DFT results

1. BiGaCdTe (R3m, no. 160): DFT-r2SCAN unit cell volume (hexagonal axes) 403.0 Å³, number of atoms in the cell 12
2. SnCoAg₂S₄ (I4̄2m, no. 121): SevenNet-l3i5 (machine-learned potential) unit cell volume 367.8 Å³, number of formula units Z 2
3. SnCr₂CoO₆ (R3, no. 146): DFT-PBEsol unit cell volume (hexagonal axes) 307.8 Å³, number of formula units Z 3
4. calcium pyroselenite (Pbca, no. 61): DFT-r2SCAN unit cell volume (Z = 8) 967.0 Å³
5. Sc2NAs (R-3m): DFT-r2SCAN unit cell volume (hexagonal axes, 12 atoms) 185.8 Å³, volume per atom 15.49 Å³
6. Bi₇CoSc (P6₃/mmc, no. 194): r²SCAN+rVV10 unit cell volume (18 atoms) 546.5 Å³
7. Rn (Fm3̄m, no. 225): PET-MAD-S 1.6+D3(BJ) (machine-learned potential) unit cell volume (4 atoms) 266.1 Å³, volume per atom 66.52 Å³
8. Hg2STe (Cm): DFT-PBE unit cell volume (16 atoms) 507.9 Å³, volume per atom 31.74 Å³
9. ZnMgO₂ (Pmn2₁, no. 31): SevenNet-l3i5 (machine-learned potential) unit cell volume 98.63 Å³, number of formula units Z 2
10. CdMg₅Te₆ (Pm, no. 6): DFT-r2SCAN unit cell volume 408.5 Å³, number of atoms in the cell 12
11. SrAuZn3 (Fmm2): DFT-r2SCAN unit cell volume (20 atoms) 412.3 Å³
12. PbBaO₂ (C2/c, no. 15): r²SCANh unit cell volume (16 atoms) 318.4 Å³